RaVN2 in Cmce
functional: r²SCAN
distance to the next valence band: 0.22 eV

ZrAu2Zn8 in Immm
functional: r²SCAN
permittivity at 633 nm (ε1): -2.4
permittivity at 633 nm (ε2): 29